r2SCAN run on Se3 W1 (#204), -1% isotropic strain within the (001) plane finished: lowest zone-centre optic mode frequency (negative when imaginary) = 76.26 cm^-1
r2SCAN run on O6 Sc1 Ta1 Yb2 (#146) finished: compression modulus = 152 GPa